DFT results

At the HSE06 with spin–orbit coupling level, AgSnSeF in P4/nmm shows an intrinsic Saa(900 K) of -35 μV/K and a Seebeck coefficient along c at zero doping and T = 900 K of -1000 μV/K. At the r2SCAN with spin–orbit coupling level, AgSbS in Pnma (remark: The undoped crystal's own electrons and holes change the coefficient by 10 μV/K or more up to 10¹⁸ per cm³ at 300 K, up to 10¹⁹ at 600 K and up to 10²⁰ at 900 K, and the second set's often at heavier doping and lower temperature too. Those values, of which some even have their sign reversed, hang on the gap, and on giving electrons and holes the same relaxation time. r2SCAN usually makes a gap too narrow) shows a Seebeck coefficient along c at zero doping and T = 300 K of -80 μV/K and a Seebeck coefficient along c at zero doping and T = 600 K of -46 μV/K. According to r2SCAN with spin–orbit coupling, BaIrP in P2_13 (remark: The undoped crystal's own electrons and holes change the coefficient by 10 μV/K or more up to 10²¹ per cm³ at 300 K, up to 10²¹ at 600 K and up to 10²¹ at 900 K, and the second set's often at heavier doping and lower temperature too. Those values, of which some even have their sign reversed, hang on the overlap, and on giving electrons and holes the same relaxation time. r2SCAN can close a real gap. HSE06 gives these bands no gap) has a thermoelectric power of the undoped crystal at 300 K of -1 μV/K, a thermoelectric power of the undoped crystal at 600 K of 1 μV/K and a thermoelectric power of the undoped crystal at 900 K of 3 μV/K. At the HSE06 with spin–orbit coupling level, ZnGa2Te3Se in P1 shows a thermoelectric power of the undoped crystal at 900 K of -360 μV/K.